First-principles data

1. ordered MoS$_{0.5}$Se$_{1.5}$ (space group Pmn2$_1$): PET-OMAD-S+D3(BJ) (machine-learned potential) unit cell volume 217.2 Å³, number of atoms in the cell 12
2. CoGdSi$_3$ (space group Fmm2): PBEsol unit cell volume 307.2 Å³, number of atoms in the cell 20
3. ZrTiSn2Se8 (space group P2): r2SCAN+D3(BJ) unit cell volume 304.8 Å³, number of formula units Z 1
4. Ag2GaAlTe4 (space group I-4): r2SCAN+rVV10 unit cell volume (16 atoms) 484.2 Å³
5. bcc Fe (space group Im$\bar{3}$m): PBEsol unit cell volume (2 atoms) 21.66 Å³
6. BaO$_6$PbSn$_2$ (space group Amm2): r2SCAN unit cell volume (Z = 2) 279.3 Å³
7. F$_{12}$HI$_2$K (space group I4/mcm): r2SCAN unit cell volume 1019 Å³, number of formula units Z 4
8. LiOsGe (space group Pnma): r2SCAN unit cell volume 188.0 Å³, number of atoms in the cell 12